DFT results

Q: What does PBEsol+DMFT give for Mn$_4$Fe$_3$Ni in P$\bar{4}$m2, #115?
A: The Sommerfeld coefficient γ is 71.744 mJ/(mol K²).

Task: estimate the PBEsol+DMFT result for NbVWSi$_6$ in Fmm2, #42.
Answer: Sommerfeld coefficient γ 7.569 mJ/(mol K²)